Computed values

When Ge₄In₂Ir₄La in I4̄2m is calculated with r2SCAN, the Drude plasma energy ħΩ_p is 2.32 eV, the root-mean-square Fermi velocity is 3.86 ×10⁵ m/s, the ρ0 × λ is 35.9 ×10⁻¹⁶ Ω m², the min. plasma freq. is 1.43 eV, the largest principal plasma frequency is 2.65 eV and the figure of merit ρλ along the optimal transport axis is 28.5 ×10⁻¹⁶ Ω m². When LaMnPt₂ in R3̄m is calculated with r2SCAN, the Drude plasma energy ħΩ_p is 3.41 eV, the root-mean-square Fermi velocity is 5.20 ×10⁵ m/s, the ρ0 × λ is 23.4 ×10⁻¹⁶ Ω m², the min. plasma freq. is 2.80 eV, the largest principal plasma frequency is 3.68 eV and the figure of merit ρλ along the optimal transport axis is 20.2 ×10⁻¹⁶ Ω m². When Ga₃Pt₃Y in R3̄ is calculated with r2SCAN, the Drude plasma energy ħΩ_p is 2.89 eV, the root-mean-square Fermi velocity is 4.73 ×10⁵ m/s, the ρ0 × λ is 30.6 ×10⁻¹⁶ Ω m², the min. plasma freq. is 2.68 eV, the largest principal plasma frequency is 2.99 eV and the figure of merit ρλ along the optimal transport axis is 29.3 ×10⁻¹⁶ Ω m². When Cu₂InTb₂ in P4/mbm is calculated with r2SCAN, the Drude plasma energy ħΩ_p is 3.68 eV, the root-mean-square Fermi velocity is 3.79 ×10⁵ m/s, the ρ0 × λ is 15.0 ×10⁻¹⁶ Ω m², the min. plasma freq. is 3.08 eV, the largest principal plasma frequency is 4.65 eV and the figure of merit ρλ along the optimal transport axis is 10.4 ×10⁻¹⁶ Ω m². We ran r2SCAN on B₆Cr₂Pa in Immm and found that its Drude plasma energy ħΩ_p is 3.66 eV, its root-mean-square Fermi velocity is 3.23 ×10⁵ m/s, its ρ0 × λ is 12.9 ×10⁻¹⁶ Ω m², its min. plasma freq. is 2.75 eV, its largest principal plasma frequency is 4.27 eV and its figure of merit ρλ along the optimal transport axis is 9.78 ×10⁻¹⁶ Ω m². When Ga₂Ta₈V in C2/m is calculated with r2SCAN, the Drude plasma energy ħΩ_p is 2.79 eV, the root-mean-square Fermi velocity is 2.42 ×10⁵ m/s, the ρ0 × λ is 17.5 ×10⁻¹⁶ Ω m², the min. plasma freq. is 2.56 eV, the largest principal plasma frequency is 3.06 eV and the figure of merit ρλ along the optimal transport axis is 14.6 ×10⁻¹⁶ Ω m². When Ti4FeRh3 in P4/mmm is calculated with r2SCAN, the Drude plasma energy ħΩ_p is 3.90 eV, the root-mean-square Fermi velocity is 3.35 ×10⁵ m/s, the ρ0 × λ is 11.9 ×10⁻¹⁶ Ω m², the min. plasma freq. is 3.71 eV, the largest principal plasma frequency is 4.00 eV and the figure of merit ρλ along the optimal transport axis is 11.1 ×10⁻¹⁶ Ω m². We ran r2SCAN on CCa₂Mo₂Si₂ in C2/m and found that its Drude plasma energy ħΩ_p is 2.31 eV, its root-mean-square Fermi velocity is 3.00 ×10⁵ m/s, its ρ0 × λ is 29.1 ×10⁻¹⁶ Ω m², its min. plasma freq. is 1.98 eV, its largest principal plasma frequency is 2.62 eV and its figure of merit ρλ along the optimal transport axis is 23.7 ×10⁻¹⁶ Ω m².